orthorhombic Mn2B / r2SCAN / conventional cell volume 439.7 Å³ / number of atoms in the cell 48
Ga4Sb3As (P-43m, No. 215) / WC / conventional cell volume (8 atoms) 217.3 Å³ / volume per atom 27.16 Å³
RaRhIrO6 (P312, No. 149) / r2SCAN / unit cell volume (Z = 1) 138.9 Å³
BaBeGeO4 (Cm, No. 8) / SevenNet-0+D3(BJ) (machine-learned potential) / conventional cell volume (Z = 2) 204.0 Å³
Mn2Pt (Pnma, No. 62) / r2SCAN / volume of the unit cell (12 atoms) 178.1 Å³
PbSnSSe (R-3m, No. 166) / HSE03 / conventional cell volume (hexagonal axes, 24 atoms) 646.4 Å³
MnF3 (P321, No. 150) / r2SCAN+U / unit-cell volume 282.2 Å³ / number of formula units Z 6
RhCo3 (P-6m2) / PET-OMat-S (machine-learned potential) / unit cell volume 47.38 Å³ / number of atoms in the cell 4
NaCdSbS4 (I-4) / r2SCAN / conventional cell volume (14 atoms) 374.6 Å³ / volume per atom 26.76 Å³
Sc3InN4 (Pm-3m, No. 221) / r2SCAN / volume of the conventional unit cell 94.43 Å³ / number of atoms in the cell 8
Zn5S4Te (I-4m2, No. 119) / LDA / unit cell volume 405.5 Å³ / number of formula units Z 2
Au2In (I4/mcm) / PET-OMat-S (machine-learned potential) / volume of the unit cell (Z = 4) 260.8 Å³